DFT-r2SCAN predicts that TaRu3 [P-6m2] has a compliances at 0 K (S11 + S12) of 1.79 1/TPa, a compliances at 0 K (S13) of -0.56 1/TPa and a compliances at 0 K (S33) of 2.22 1/TPa.